Computed values

When hexagonal C₁₂Ca (space group P6/mmm) is calculated with r²SCAN+rVV10, the unscreened Drude plasma energy is 5.29 eV, the lowest unscreened intraband plasma energy over electric-field directions is 2.53 eV, the lowest bulk plasmon energy is 5.83 eV, the Q_LSP (−ε′/ε″) at 633 nm is 5.7, the fraction of incident sunlight absorbed by an opaque specimen is 34 % and the luminous transmittance of a 10 nm thick film is 88 %.